We ran r²SCAN with HSE06's shift on a-Ge–As–Te–S (21 at.% Ge, 49 at.% As, 20 at.% Te and 10 at.% S) (remark: a learned potential made the glass; this method failed a lab check: Tauc gap, between like materials) and found that its calculated Tauc gap is 0.742 eV.
We ran r²SCAN with HSE06's shift on a-Ge–Si–Te–Se (11 at.% Ge, 5 at.% Si, 68 at.% Te and 16 at.% Se) (remark: a learned potential made the glass; this method failed a lab check: Tauc gap, between like materials) and found that its calculated Tauc gap is 0.731 eV.
We ran r²SCAN with HSE06's shift on a-Hf$_{0.63}$Zr$_{0.2}$Al$_{0.17}$O$_x$ (remark: a learned potential made the glass) and found that its calculated Tauc gap is 5.302 eV and its refractive index at 633 nm is 2.069.
We ran r²SCAN with HSE06's shift on a-Ge–As–Te–S (36 at.% Ge, 21 at.% As, 27 at.% Te and 16 at.% S) (remark: a learned potential made the glass; this method failed a lab check: Tauc gap, between like materials) and found that its calculated Tauc gap is 0.685 eV.
When a-Hf$_{0.47}$Si$_{0.31}$Sr$_{0.16}$Al$_{0.06}$O$_x$ is calculated with r²SCAN with HSE06's shift (remark: a learned potential made the glass), the calculated Tauc gap is 5.864 eV and the refractive index at 633 nm is 1.801.
When a-Al$_{0.61}$Nb$_{0.22}$Hf$_{0.17}$O$_x$ is calculated with r²SCAN with HSE06's shift (remark: a learned potential made the glass), the calculated Tauc gap is 4.495 eV and the refractive index at 633 nm is 1.914.
When a-TiNbO$_x$ (Ti:Nb = 83:17) is calculated with r²SCAN with HSE06's shift (remark: a learned potential made the glass), the calculated Tauc gap is 3.992 eV and the refractive index at 633 nm is 2.424.
We ran r²SCAN with HSE06's shift on a-Hf-Zr-Al-O-N (cation ratio Hf:Zr:Al = 47:30:23, N/(N+O) = 0.31) (remark: a learned potential made the glass) and found that its calculated Tauc gap is 3.701 eV and its refractive index at 633 nm is 2.274.
We ran r²SCAN with HSE06's shift on a-Hf-La-Sr-O-N (cation ratio Hf:La:Sr = 59:32:9, N/(N+O) = 0.3) (remark: a learned potential made the glass) and found that its calculated Tauc gap is 3.57 eV and its refractive index at 633 nm is 2.243.
When a-Si$_{0.67}$Mg$_{0.18}$B$_{0.08}$Al$_{0.07}$O$_x$ is calculated with r²SCAN with HSE06's shift (remark: a learned potential made the glass), the calculated Tauc gap is 6.689 eV and the refractive index at 633 nm is 1.510.
When a-HfAlO$_x$ (Hf:Al = 82:18) is calculated with r²SCAN with HSE06's shift (remark: a learned potential made the glass), the calculated Tauc gap is 5.502 eV and the refractive index at 633 nm is 2.043.
We ran r²SCAN with HSE06's shift on a-Al$_{0.73}$Mg$_{0.27}$O$_x$ (remark: a learned potential made the glass) and found that its calculated Tauc gap is 5.139 eV and its refractive index at 633 nm is 1.652.